Simulation summary

Calculations on LiMoSiAs (P4/nmm) with r2SCAN meta-GGA yield a net magnetization of 0.00 μB/atom. Calculations on the cesium lithium thallium fluoride Cs₂LiTlF₆ (Fm-3m) with HSE06 hybrid DFT yield a net magnetization of 0.00 μB/atom. Calculations on CsCu2S2 (I4/mmm) with r2SCAN meta-GGA yield a net magnetization of 0.00 μB/atom. With optB86b-vdW, we obtain for SiBr₃ (R-3) a net magnetization of 0.00 μB/atom. With r2SCAN meta-GGA, we obtain for CaEu(CO₃)₂ (R-3) (remark: the magnetic order is undecided) a net magnetization of 0.70 μB/atom. Calculations on the lanthanum rhodium tin germanide La₂Rh₂Sn₃Ge (Amm2) with r2SCAN meta-GGA yield a net magnetization of 0.00 μB/atom. With r2SCAN meta-GGA, we obtain for Hf₂TiSe₂S₄ (R-3m) a net magnetization of 0.00 μB/atom. With HSE06 hybrid DFT, we obtain for the strontium oxide SrO (P6₃/mmc) a net magnetization of 0.00 μB/atom.